First-principles data

According to r2SCAN, Cd₂ZnS₃ (space group Cmc2₁) has a magnetic moment per formula unit of 0.00 μB. At the r2SCAN level, GeSiP₂H₂ (space group Cm) shows a magnetic moment per formula unit of 0.00 μB. At the r2SCAN+U level, CsCo₂F₆ (space group I4₁/amd) shows a magnetic moment per formula unit of 0.00 μB. According to r2SCAN, CePrF6 (space group P321) (remark: 4f moments left out; the magnetic order is undecided) has a magnetic moment per formula unit of 1.00 μB. According to r2SCAN0, SnSiO3 (space group P2/c) has a magnetic moment per formula unit of 0.00 μB. According to LDA, Co₄MgGe (space group P-6m2) (remark: another spin order may be lower) has a magnetic moment per formula unit of 3.61 μB. According to TPSS, τ-MnAl (space group P4/mmm) (remark: other calculations of this phase find no net moment) has a magnetic moment per formula unit of 2.35 μB. According to r2SCAN, MgCu (space group Pm-3m) has a magnetic moment per formula unit of 0.00 μB.